Simulation summary

| Crystal | Space group | Functional | Result |
|---|---|---|---|
| CaCuIn2 | Cmcm | DFT-r2SCAN | average Ca Bader charge 1.36 e; average Cu Bader charge -0.67 e; average In Bader charge -0.35 e |
| KFe2Se3 | Cmcm | DFT-r2SCAN | average K Bader charge 0.86 e; average Fe Bader charge 0.86 e; average Se Bader charge -0.86 e |
| Ta4CoP | P4/mcc | DFT-r2SCAN | average Ta Bader charge 0.71 e; average Co Bader charge -1.38 e; average P Bader charge -1.46 e |
| Ca2InAlS5 | Cmc21 | DFT-r2SCAN | average Ca Bader charge 1.56 e; average In Bader charge 1.43 e; average Al Bader charge 2.35 e; average S Bader charge -1.38 e |
| Hf6FeRu5 | Immm | DFT-r2SCAN | average Hf Bader charge 1.54 e; average Fe Bader charge -1.02 e; average Ru Bader charge -1.64 e |
| GeH2SI2 | Cmc21 | r²SCAN+rVV10 | average Ge Bader charge 0.77 e; average H Bader charge 0.07 e; average S Bader charge -0.02 e; average I Bader charge -0.45 e |
| Sr2Ga2F10·H2O | Cmce | DFT-r2SCAN | average Sr Bader charge 1.75 e; average Ga Bader charge 2.19 e; average O Bader charge -1.26 e; average H Bader charge 0.67 e; average F Bader charge -0.80 e |
| BaPt2In | P63/mmc | DFT-r2SCAN | average Ba Bader charge 1.33 e; average Pt Bader charge -0.96 e; average In Bader charge 0.58 e |